Simulation summary

* orthorhombic Ti2TaCo3 (Imma): DFT (r2SCAN) electric field gradient Vzz at Ta 2.77 ×10²¹ V/m², η of the EFG at Ta 0.87, Ta quadrupolar coupling magnitude 212 MHz, highest Ta NQR frequency 41.8 MHz